[GGA-PBEsol] orthorhombic lithium cobalt carbide Li3CoC4 (Immm): net magnetic moment = 0.18 μB/formula unit
[r2SCAN+rVV10] orthorhombic calcium nickel silicide CaNiSi (Pnma): total spin moment per formula unit = 0.00 μB
[HSE] orthorhombic Fe5Pt4Ni intermetallic (Pmmm): total spin moment = 18.54 μB/formula unit
[HSEsol] tetragonal magnesium zinc oxide MgZnO2 (P-4m2): net magnetic moment = 0.00 μB per formula unit
[r²SCAN] rhombohedral strontium manganese telluride Sr4MnTe5 (R-3m): total spin moment = 0.00 μB/formula unit
[GGA-PBE] NiBSe (P213): magnetic moment per formula unit = 0.00 μB
[r²SCAN] cubic CaLuPt2 intermetallic (Pm-3m): net magnetic moment = 0.00 μB per formula unit
[r²SCAN] tetragonal manganese cobalt silicide MnCoSi2 (P4/mmm): net magnetic moment = 0.14 μB per formula unit